crystal & symmetry & system & method & result \\
\hline
Y2Fe2CSi2 & C2/m & at 3 GPa & r²SCAN & lowest optical phonon at the zone centre (negative if imaginary) 152.8 cm⁻¹ \\
GdScO3 & Pnma & - & rigid-ion Morse (force field) & lowest optical phonon at the zone centre (negative if imaginary) 68.21 cm⁻¹ \\
BeZn₅SSe₅ & Pm, No. 6 & under 1 GPa & r²SCAN & lowest optical phonon at the zone centre (negative if imaginary) 50.94 cm⁻¹; mean electronic relative permittivity 6.098; long-wavelength refractive index (mean over directions) 2.470 \\
pyrochlore Lu₂V₂O₇ & Fd3̄m, No. 227 & under 9 GPa & r²SCAN & lowest optical phonon at the zone centre (negative if imaginary) 31.65 cm⁻¹ \\
Mg₄CuGa & I422, No. 97 & ε_biax = -3% in the (100) plane & r²SCAN & lowest optical phonon at the zone centre (negative if imaginary) 106.8 cm⁻¹ \\
c-Zr₃N₄ & I4̄3d, No. 220 & (110) biaxial strain, ε∥ = +1%, ε⊥ = 0 & PET-OMat-S (machine-learned potential) & lowest optical phonon at the zone centre (negative if imaginary) 112.0 cm⁻¹ \\
BiInO3 & Pna21 & +1.5% biaxial strain in the (010) plane & r²SCAN & lowest optical phonon at the zone centre (negative if imaginary) 58.62 cm⁻¹ \\
Mg₂CdZnTe₄ & Amm2, No. 38 & - & PBEsol & lowest optical phonon at the zone centre (negative if imaginary) 28.71 cm⁻¹; mean electronic relative permittivity 7.101; mean lattice thermal conductivity at 300 K 5.063 W/(m K); mean lattice thermal conductivity at 300 K with a single isotope of each element 5.172 W/(m K); long-wavelength refractive index (mean over directions) 2.665 \\
Sc₃GaN₄ & Cmmm, No. 65 & - & PBEsol & lowest optical phonon at the zone centre (negative if imaginary) 98.72 cm⁻¹; mean lattice thermal conductivity at 300 K 7.327 W/(m K); mean lattice thermal conductivity at 300 K with a single isotope of each element 7.336 W/(m K) \\
YTeBr & Pmmn, No. 59 & - & PET-MAD-S 1.6+D3(BJ) (machine-learned potential) & lowest optical phonon at the zone centre (negative if imaginary) 44.61 cm⁻¹ \\
Ga₂S₂Te & I4₁md, No. 109 & ε_biax = -0.75% in the (110) plane & PBEsol & lowest optical phonon at the zone centre (negative if imaginary) 47.11 cm⁻¹; mean electronic relative permittivity 6.910; long-wavelength refractive index (mean over directions) 2.629 \\
LiPd₂In & Fm3̄m, No. 225 & - & PBEsol & lowest optical phonon at the zone centre (negative if imaginary) 125.8 cm⁻¹ \\